{"formula": "Y3C2", "sg": "R-3m", "xc": "r2SCAN", "highest vibration at Γ, without the longitudinal shift [cm⁻¹]": 545}
{"formula": "BaGeTeO6", "sg": "P312", "xc": "r2SCAN", "highest vibration at Γ, without the longitudinal shift [cm⁻¹]": 712, "strongest Raman line between 120 and 400 cm⁻¹ [cm⁻¹]": 220, "scattering efficiency of the strongest Raman line between 120 and 400 cm⁻¹ [10⁻⁹ per cm and steradian]": 22.0, "share of the strongest Raman line between 120 and 400 cm⁻¹ in the spectrum's area [%]": 7, "scattering efficiency of all the Raman lines between 120 and 400 cm⁻¹, longitudinal ones aside [10⁻⁹ per cm and steradian]": 32.3}